Rh3HoB2 in P6/mmm, #191 | r²SCAN | phonon-limited resistivity at 300 K along the best direction 15.58 μΩ cm | ratio of the highest to the lowest resistivity by direction 5.25 | phonon-limited resistivity at 77 K by Ziman's formula in r2SCAN 6.36 μΩ cm | rise of the phonon-limited resistivity with temperature at 300 K in r2SCAN 0.365 % per K | Drude lifetime of the electrons at 300 K in r2SCAN 5.9 fs | plasma energy in r2SCAN 4.97 eV
ScNiCu in Cmcm | r²SCAN | phonon-limited resistivity at 300 K along the best direction 17.55 μΩ cm